Simulation summary

r²SCAN+SOC predicts that Tl2CdSiTe4 (I-42m) has a SOC-induced valence-band spin splitting of 0.00 meV, a linear spin-splitting coefficient for holes of 0.07 eV Å and an energy separation of the spin-split conduction bands of 1 meV.

r²SCAN+SOC predicts that C20H16O2 (P-1) has a SOC-induced valence-band spin splitting of 0.00 meV, a linear spin-splitting coefficient for holes of 0.00 eV Å, an energy separation of the spin-split conduction bands of 0.00 meV and a CB spin-splitting coefficient α of 0.00 eV Å.